compound & symmetry & system & method & remark & result \\
\hline
monoclinic zirconium oxide & - & pair made of Ga replacing Zr and Ti replacing Zr & HSE06 & a level of Ga_Zr–Ti_Zr may be missing & M$_{tot}$ (q = 0) 1 Bohr magnetons; M$_{tot}$ (q = -1) 0 Bohr magnetons; M$_{tot}$ (q = -2) 1 Bohr magnetons; M$_{tot}$ (q = -3) 2 Bohr magnetons \\
MnAu2Ga & Fm-3m & +1.2% uniaxial strain along [110] & HISS & - & D(E) averaged from about 0.2 eV below to about 0.2 eV above E$_{F}$ 0.248 states/eV per atom; spin polarization around the Fermi energy -14.38 %; maximum site-projected spin moment 4.566 Bohr magnetons \\